Hf24SnSi15 (#44) was studied in r²SCAN, where its unit cell volume equals 1456 Å³ and its number of formula units Z equals 2.

Within AM05, In4PSb3 (#121) is found to have a volume of the unit cell (16 atoms) of 524.4 Å³.

dolomite-type BaTi(BO3)2 (R-3) was studied in HSE, where its volume of the conventional unit cell (hexagonal axes, Z = 3) equals 362.7 Å³ and its volume per atom equals 12.09 Å³.

LiCuSe (Pnma) was studied in r²SCAN, where its unit-cell volume (Z = 4) equals 231.8 Å³.

Within HSE, AgIn4I5 (#166) is found to have a unit cell volume (hexagonal axes, Z = 3) of 1197 Å³ and a volume per atom of 39.89 Å³.

L12 Ni3Co was studied in HSE, where its unit-cell volume equals 44.29 Å³ and its number of atoms in the cell equals 4.

Al2AsP (#115) was studied in PET-OMat-S (machine-learned potential), where its unit cell volume equals 88.61 Å³ and its number of formula units Z equals 1.

B2NSb (#156) was studied in r²SCAN, where its conventional cell volume (Z = 1) equals 48.52 Å³ and its volume per atom equals 12.13 Å³.

Within DFT-LDA, MnAu (#221) is found to have a volume of the unit cell (Z = 1) of 29.93 Å³ and a volume per atom of 14.97 Å³.

Within PET-OMat-S (machine-learned potential), Ag4Mg2InGa (#123) is found to have a volume of the conventional unit cell of 147.4 Å³ and a number of formula units Z of 1.

Sr2Bi (#139) was studied in rev-vdW-DF2, where its unit-cell volume (12 atoms) equals 461.8 Å³.

Within r2SCAN+rVV10, Tl2TeO6 (#13) is found to have a cell volume V of 459.0 Å³ and a number of atoms in the cell of 36.

CdTe was studied in PET-OMat-S+D3(BJ) (machine-learned potential), where its volume of the conventional unit cell equals 277.9 Å³ and its number of atoms in the cell equals 8.

Within GGA-PBEsol, In3Al2GaAs3Sb3 (P31m) is found to have a volume of the conventional unit cell (12 atoms) of 343.2 Å³ and a volume per atom of 28.60 Å³.

SrCrN2 (#14) was studied in r²SCAN, where its conventional cell volume (Z = 4) equals 237.6 Å³ and its volume per atom equals 14.85 Å³.

Within MACE-MPA-0 (machine-learned potential), Hf5Rh (#12) is found to have a volume of the conventional unit cell of 245.9 Å³, a number of formula units Z of 2 and a volume per atom of 20.49 Å³.

TiIrRhPb (#119) was studied in r2SCAN+SOC, where its volume of the conventional unit cell equals 129.8 Å³ and its number of atoms in the cell equals 8.

LiRh2Si2 (P4/mbm) was studied in r²SCAN, where its volume of the conventional unit cell equals 133.7 Å³ and its number of atoms in the cell equals 10.

Within GGA-PBEsol, PdPtNi2Ge2 (P4mm) is found to have a unit-cell volume of 80.05 Å³, a number of formula units Z of 1 and a volume per atom of 13.34 Å³.

Within r²SCAN, Al2CuAgO4 (#187) is found to have a cell volume of 83.62 Å³, a number of formula units Z of 1 and a volume per atom of 10.45 Å³.

Cu2HgGeTe4 (Fmm2) was studied in SevenNet-0 (machine-learned potential), where its volume of the unit cell equals 945.6 Å³ and its number of formula units Z equals 4.

V2Ni2GeSi (#99) was studied in r2SCAN+rVV10, where its volume of the conventional unit cell equals 74.41 Å³ and its number of atoms in the cell equals 6.

Mn2TiSn (#225) was studied in r²SCAN, where its cell volume (Z = 4) equals 259.7 Å³.

Within GGA-PBEsol, NbVCr4 (#216) is found to have a cell volume V of 307.7 Å³, a number of atoms in the cell of 24 and a volume per atom of 12.82 Å³.